Calculated properties

[r2SCAN] In2ZnCa4 (R-3m): spin polarization at EF = -35 %